DFT results

crystal  space group  functional  K_0 [GPa]
ErAu2  I4/mmm  r2SCAN  116
Y8Bi5Ge3Te24  Cm  r2SCAN+rVV10  30
Ti2ZnGa3  Cmmm  MACE-MPA-0 (machine-learned potential)  113
TiNb2CoCu6  P4mm  PET-OMat-S (machine-learned potential)  151
CaPt3Ge  P4mm  r2SCAN  138
CrMn3  Pm-3m  MEAM (force field)  147
HfRhPb  Pnma  r2SCAN  107
InFeBr6  P-1  PBEsol  27
Co4H  P-3m1  r2SCAN  218
Sr9Sn3O2  P-3m1  r2SCAN  38
Ca3Rh4Al12  P63/mmc  r2SCAN  114
BeMg4Se5  I-4  PET-OMAD-S (machine-learned potential)  50